First-principles data

compound, symmetry, theory, result
YAlO₃, Cm, DFT-PBE, volume of the unit cell (20 atoms) 253.1 Å³
IrPt2Al2, C2/m, MACE-MPA-0 (machine-learned potential), unit-cell volume 155.2 Å³; number of formula units Z 2; volume per atom 15.52 Å³
KAuTe, P6₃/mmc, rev-vdW-DF2, unit cell volume 188.9 Å³; number of atoms in the cell 6
GaAl₄N₂P₃, I4̄m2, MACE-MPA-0 (machine-learned potential), conventional cell volume (20 atoms) 317.5 Å³
MgGeBi₂, R3̄m, r2SCAN+rVV10, unit cell volume (hexagonal axes) 323.3 Å³; number of atoms in the cell 12
CdZnO₂, R3m, PBE+D3(BJ), volume of the unit cell (hexagonal axes) 169.3 Å³; number of atoms in the cell 12
beta-MoNi₄, -, DFT-r2SCAN, volume of the unit cell (10 atoms) 113.3 Å³
In₂PbI₆, R3, PET-OMat-S (machine-learned potential), cell volume (hexagonal axes) 1225 Å³; number of formula units Z 3; volume per atom 45.36 Å³
Cu(NO₃)₂, Cmc2₁, r2SCAN+U+rVV10, cell volume V 905.0 Å³; number of formula units Z 8
ScAgAlSn, Pmmm, DFT-PBEsol, conventional cell volume (Z = 1) 75.64 Å³
Ca₃CrN₃, Cmcm, DFT-PBEsol, unit cell volume 419.8 Å³; number of atoms in the cell 28
RbBS₈, C2, r2SCAN+rVV10, conventional cell volume (20 atoms) 489.2 Å³; volume per atom 24.46 Å³
Ge₂N₂Te, Cmc2₁, DFT-r2SCAN, cell volume V 369.6 Å³; number of formula units Z 4
NiGe₂, I4/mcm, DFT-r2SCAN, unit cell volume 171.8 Å³; number of formula units Z 4
Ag2CaSiTe4, I-42m, DFT-r2SCAN, unit cell volume 528.9 Å³; number of formula units Z 2
Ta₃I₆Br, I4/m, r2SCAN+rVV10, conventional cell volume (Z = 4) 1320 Å³
TiTaRuCo, Pmmm, PET-OMat-S (machine-learned potential), unit cell volume (4 atoms) 59.03 Å³; volume per atom 14.76 Å³
C15 LuFe2, Fd-3m, r2SCAN+rVV10, unit-cell volume 369.6 Å³; number of atoms in the cell 24
La2RuTe, R-3m, DFT-HSE06, "unit-cell volume (hexagonal axes, 12 atoms) 358.0 Å³; volume per atom 29.83 Å³"
NaSrTaS₄, P2₁/m, r2SCAN+rVV10, volume of the conventional unit cell (14 atoms) 354.1 Å³; volume per atom 25.29 Å³
SrGe2, Pnma, DFT-r2SCAN, unit cell volume (24 atoms) 650.2 Å³
Al₄Sb₂O₉, Pbam, DFT-r2SCAN, volume of the conventional unit cell (30 atoms) 351.3 Å³; volume per atom 11.71 Å³
WMoN₂, Pmm2, DFT-PBEsol, unit-cell volume (8 atoms) 79.88 Å³
Mg5HgTe6, P3m1, DFT-PBE, unit cell volume (12 atoms) 418.5 Å³